{"formula": "SrPd5", "sg": "#191", "xc": "PET-OMAD-S (machine-learned potential)", "lowest zone-center optical phonon frequency (negative if imaginary) [1/cm]": 66.05, "directionally averaged linear coefficient of thermal expansion (CTE) at 300 K [10⁻⁶/K]": 11.73, "Grüneisen parameter at 300 K": 1.985, "Cp (300 K) [J/(mol K)]": 146.70, "entropy at 298.15 K [J/(mol K)]": 230.58}